DFT results

r2SCAN predicts that Pr₂GeAs in Cmcm, No. 63 has a unit cell volume of 437.9 Å³ and a number of formula units Z of 4.

LDA gives ordered Cd₀.₂₅Hg₀.₇₅S in P-43m, No. 215 a unit cell volume of 195.9 Å³ and a number of atoms in the cell of 8.

PBEsol gives Zn₆SSe₂Te₃ in P3m1, No. 156 a unit cell volume of 293.9 Å³, a number of atoms in the cell of 12 and a volume per atom of 24.49 Å³.

r2SCAN predicts that Mg8PdPt2 in Immm has a unit cell volume of 400.6 Å³, a number of atoms in the cell of 22 and a volume per atom of 18.21 Å³.

r2SCAN predicts that ZnInAl in P4/nmm, No. 129 has a unit cell volume of 114.2 Å³ and a number of atoms in the cell of 6.

r²SCAN+rVV10 gives Cs₃Sb₇ in R3m, No. 160 a unit cell volume (hexagonal axes, 30 atoms) of 1473 Å³.

r2SCAN predicts that BiGaO3 in Ia-3 has a unit cell volume (160 atoms) of 2157 Å³.

PBEsol gives Sn₃Si₂CGe₄ in Imm2, No. 44 a unit cell volume of 445.8 Å³ and a number of formula units Z of 2.

r²SCAN+U predicts that Cu2Pt3O8 in C2/m has a unit cell volume of 295.9 Å³ and a number of formula units Z of 2.

rev-vdW-DF2 predicts that GeSn2Zn3O6 in P4mm has a unit cell volume of 182.7 Å³, a number of atoms in the cell of 12 and a volume per atom of 15.22 Å³.

PBEsol gives CaCuAl in P-6m2 a unit cell volume (Z = 1) of 62.16 Å³ and a volume per atom of 20.72 Å³.

r²SCAN+U predicts that Ni₄PdO₅ in R-3m, No. 166 has a unit cell volume (hexagonal axes, Z = 3) of 288.0 Å³.

PBEsol gives VRuN₂ in P-6, No. 174 a unit cell volume (Z = 3) of 115.4 Å³ and a volume per atom of 9.616 Å³.

r2SCAN predicts that CaY2Te4 in P2/m has a unit cell volume (Z = 1) of 244.2 Å³.

PBEsol predicts that LiTaS3 in R3c has a unit cell volume (hexagonal axes, 30 atoms) of 558.6 Å³.

r²SCAN+U predicts that MgMnTi₃O₈ in Pmn2₁, No. 31 has a unit cell volume (26 atoms) of 303.2 Å³ and a volume per atom of 11.66 Å³.

r²SCAN+D4 gives TeO₂ in Pnna, No. 52 a unit cell volume (Z = 8) of 348.0 Å³ and a volume per atom of 14.50 Å³.

PBE gives Ta₂FeB₂ in P4/mbm, No. 127 a unit cell volume of 113.3 Å³ and a number of formula units Z of 2.

SOGGA predicts that KAu₂ in Imma, No. 74 has a unit cell volume (12 atoms) of 290.0 Å³.

r2SCAN gives Ag3SeS in C2/m a unit cell volume (20 atoms) of 435.2 Å³.

PBEsol gives PbHg2ZnTe4 in R3m a unit cell volume (hexagonal axes) of 848.3 Å³, a number of atoms in the cell of 24 and a volume per atom of 35.34 Å³.

EAM (force field) predicts that NiPt₅ in P4/mmm, No. 123 has a unit cell volume of 85.50 Å³ and a number of formula units Z of 1.

HSE06 predicts that Y₂HfTiN₂O₄ in C2, No. 5 has a unit cell volume of 243.3 Å³, a number of formula units Z of 2 and a volume per atom of 12.16 Å³.

PBEsol predicts that ordered Sn₀.₅Si₀.₅O₂ in P-42₁m, No. 113 has a unit cell volume of 118.9 Å³ and a number of atoms in the cell of 12.